Simulation summary

Q: What does r²SCAN give for Y5TiN6 in C2/m?
A: The spectral width of the indefinite-permittivity range is 0.00 eV and the avg. Im ε$_{inter}$ for λ from 800 to 2500 nm is 2.2.

Task: estimate the r²SCAN result for La6ScIn5 in P2/m.
Answer: scandium electric field gradient (V$_{zz}$) -2.09 ×10²¹ V/m², quadrupole asymmetry parameter for scandium 0.94, Sc quadrupolar coupling constant C$_{Q}$ (absolute value) 11.1 MHz and highest zero-field quadrupole resonance frequency of the Sc nuclei 2.15 MHz

Task: estimate the r2SCAN0 result for rhombohedral YbFe$_{2}$O$_{4}$ in R-3m.
Answer: calculated E$_{gap}$ 0.0 eV
Measurements on YbFe2O4 (R-3m) find an optical gap of 0.1 eV (approximate, linear extrapolation of absorption coefficient, ~50 nm film on YSZ (111), optical absorption edge extrapolation).

Task: estimate the r²SCAN result for the (110) surface of MgScPtAu in F-43m (11.5 Å film).
Answer: surface energy γ 1.2 J/m2

Task: estimate the PET-OMAD-S (machine-learned potential) result for orthorhombic Cu$_{3}$TiS$_{2}$Te$_{2}$ in Cmm2.
Answer: atomic volume 22 Å³/atom

Q: What does r²SCAN give for CeCo2Al8 in Pbam?
A: The resistivity–mean free path product along the worst axis is 63.1 ×10⁻¹⁶ Ω m².

Q: What does PBEsol give for tetragonal LaZr$_{2}$NbO$_{8}$ in I-4?
A: The calculated E$_{gap}$ is 3.5 eV.

Q: What does r2SCAN with HSE06 band edges give for N on Si's site in orthorhombic MgSiN2 in Pna21?
A: The (0/+) defect level above the top of the valence band is 1.84 eV, the (0/+) defect level below the bottom of the conduction band is 3.69 eV, the (-/0) defect level above the top of the valence band is 2.86 eV, the (-/0) defect level below the bottom of the conduction band is 2.67 eV, the (2-/-) defect level above the top of the valence band is 3.98 eV and the (2-/-) defect level below the bottom of the conduction band is 1.55 eV.

Task: estimate the LDA result for C15 NbCo$_{2}$ (uniaxial [111] strain of +3%, laterally clamped).
Answer: density of states within about 0.2 eV of the Fermi energy 1.593 states/eV per atom, energy relative to the unstrained structure 14.83 meV per atom and uniaxial stress σ (positive in tension) 12.66 GPa

Q: What does r²SCAN give for Pb$_{2}$Re$_{2}$O$_{7}$ pyrochlore?
A: The net magnetization is 0.4 μB/atom.

Task: estimate the r²SCAN result for orthorhombic Ba$_{6}$Cd$_{2}$In in Fmmm.
Answer: mass per unit volume 4.50 g/cm^3, energy relative to competing phases 6 meV per atom, E$_{coh}$ 2.18 eV per atom and density of states at the Fermi energy 0.83 per eV per atom

Task: estimate the r2SCAN+rVV10 with HSE06 band edges result for a vertical InSe/CdI$_{2}$ heterostructure of monolayers.
Answer: band offset CBM(InSe) − CBM(CdI$_{2}$) -0.517 eV

Q: What does r²SCAN give for hexagonal CsAuSi in P6$_{3}$/mmc?
A: The ΔE$_{f}$ is -0.3 eV per atom.

Q: What does r2SCAN + SOC give for monoclinic ZnHSe in C2/m?
A: The spin splitting of the valence band is 0.00 meV, the valence-band spin-splitting constant is 0.00 eV Å, the spin splitting of the conduction band is 0.00 meV and the k-linear conduction-band spin-splitting coefficient is 0.00 eV Å.

Q: What does r²SCAN give for pyrochlore Lu$_{2}$Ge$_{2}$O$_{7}$?
A: The lutetium electric field gradient (V$_{zz}$) is -29.2 ×10²¹ V/m², the quadrupole asymmetry parameter for lutetium is 0.00, the Lu quadrupolar coupling constant C$_{Q}$ (absolute value) is 2462 MHz, the highest zero-field quadrupole resonance frequency of the Lu nuclei is 528 MHz, the germanium electric field gradient (V$_{zz}$) is 1.89 ×10²¹ V/m² and the quadrupole asymmetry parameter for germanium is 0.00.

Task: estimate the r2SCAN+rVV10 result for Hg$_{2}$GeSe$_{4}$(001) on top of SiGe(110).
Answer: ideal work of separation (W$_{sep}$) 1.12 J/m2, shortest distance across the interface 2.24 Å and interface dipole (ID) -0.535 eV